First-principles data

MgGa9Al2 [P6/mmm] | DFT (r2SCAN) | interband ε2 (0.5 eV): 370 | interband ε2 (0.75 eV): 177 | interband ε2 (1 eV): 82 | interband ε2 (1.25 eV): 43 | interband ε2 (1.5 eV): 27 | interband ε2 (2 eV): 14
Ni2GeP [Pnma] | DFT (r2SCAN) | interband ε2 (3 eV): 13 | interband ε2 (5 eV): 11
Zn4Ga [C2/m] | DFT (r2SCAN) | interband ε2 (0.5 eV): 70 | interband ε2 (0.75 eV): 28 | interband ε2 (1 eV): 20 | interband ε2 (1.25 eV): 22 | interband ε2 (1.5 eV): 28 | interband ε2 (2 eV): 34
Mg3Ir [Pnma] | DFT (r2SCAN) | interband ε2 (3 eV): 11 | interband ε2 (5 eV): 4.0
Sc4Ga5Si2 [P2/m] | DFT (r2SCAN) | interband ε2 (3 eV): 15 | interband ε2 (5 eV): 10
Y3Cu4Ge2 [P-62m] | DFT (r2SCAN) | interband ε2 (0.5 eV): 21 | interband ε2 (0.75 eV): 17 | interband ε2 (1 eV): 20 | interband ε2 (1.25 eV): 15 | interband ε2 (1.5 eV): 15 | interband ε2 (2 eV): 15
Y4PdAg2Al [R-3m] | DFT (r2SCAN) | interband ε2 (3 eV): 9.3 | interband ε2 (5 eV): 6.6
CaYNi4Sn2 [P-6m2] | DFT (r2SCAN) | interband ε2 (0.5 eV): 30 | interband ε2 (0.75 eV): 13 | interband ε2 (1 eV): 11 | interband ε2 (1.25 eV): 10 | interband ε2 (1.5 eV): 12 | interband ε2 (2 eV): 10
Sc5Cu4In [P4/mmm] | DFT (r2SCAN) | interband ε2 (0.5 eV): 58 | interband ε2 (0.75 eV): 23 | interband ε2 (1 eV): 13 | interband ε2 (1.25 eV): 11 | interband ε2 (1.5 eV): 11 | interband ε2 (2 eV): 9.9
SmPd2As2 [I4/mmm] | DFT (r2SCAN) | interband ε2 (0.5 eV): 39 | interband ε2 (0.75 eV): 39 | interband ε2 (1 eV): 34 | interband ε2 (1.25 eV): 26 | interband ε2 (1.5 eV): 19 | interband ε2 (2 eV): 13
CaY2Al2 [P4/mbm] | DFT (r2SCAN) | interband ε2 (0.5 eV): 31 | interband ε2 (0.75 eV): 39 | interband ε2 (1 eV): 36 | interband ε2 (1.25 eV): 25 | interband ε2 (1.5 eV): 28 | interband ε2 (2 eV): 12
Ca2ScPt4Ge3 [P-4m2] | DFT (r2SCAN) | interband ε2 (3 eV): 10 | interband ε2 (5 eV): 7.6
LaHfPt [P4/nmm] | DFT (r2SCAN) | interband ε2 (3 eV): 11 | interband ε2 (5 eV): 12
Ag8Ga2Al [C2/m] | DFT (r2SCAN) | interband ε2 (0.5 eV): 87 | interband ε2 (0.75 eV): 50 | interband ε2 (1 eV): 32 | interband ε2 (1.25 eV): 21 | interband ε2 (1.5 eV): 16 | interband ε2 (2 eV): 12
Ti4GaGe7 [I-4m2] | DFT (r2SCAN) | interband ε2 (3 eV): 23 | interband ε2 (5 eV): 15
NaTl2 [I4/mmm] | DFT (r2SCAN) | interband ε2 (3 eV): 8.4 | interband ε2 (5 eV): 2.1
Cr2Co3Zn [P4/mmm] | DFT (r2SCAN) | interband ε2 (3 eV): 26 | interband ε2 (5 eV): 6.4
AuSn2Sb [R3m] | r2SCAN+rVV10 | interband ε2 (0.5 eV): 77 | interband ε2 (0.75 eV): 94 | interband ε2 (1 eV): 57 | interband ε2 (1.25 eV): 42 | interband ε2 (1.5 eV): 36 | interband ε2 (2 eV): 23
ZnSn4Sb5 [R3m] | r2SCAN+rVV10 | interband ε2 (0.5 eV): 25 | interband ε2 (0.75 eV): 20 | interband ε2 (1 eV): 24 | interband ε2 (1.25 eV): 11 | interband ε2 (1.5 eV): 11 | interband ε2 (2 eV): 8.3
Ag5F6 [C2/m] | DFT (r2SCAN) | interband ε2 (3 eV): 1.0 | interband ε2 (5 eV): 1.5
YPdZnGa2 [I-4m2] | DFT (r2SCAN) | interband ε2 (3 eV): 9.2 | interband ε2 (5 eV): 9.0
Sr6IrCu [C2/m] | r2SCAN+rVV10 | interband ε2 (3 eV): 4.4 | interband ε2 (5 eV): 1.9
SrMgAgGa2 [Imm2] | DFT (r2SCAN) | interband ε2 (0.5 eV): 36 | interband ε2 (0.75 eV): 24 | interband ε2 (1 eV): 17 | interband ε2 (1.25 eV): 17 | interband ε2 (1.5 eV): 19 | interband ε2 (2 eV): 20
Hf2Zn3Ga [Fmmm] | DFT (r2SCAN) | interband ε2 (3 eV): 12 | interband ε2 (5 eV): 13